{"compound": "rock-salt GaAs", "space_group": "Fm-3m", "method": "WC", "cell volume (8 atoms) [Å³]": 150.3}
{"compound": "NaLi5O6", "space_group": "No. 155", "method": "optB88-vdW", "cell volume V (hexagonal axes, 36 atoms) [Å³]": 333.5, "volume per atom [Å³]": 9.263}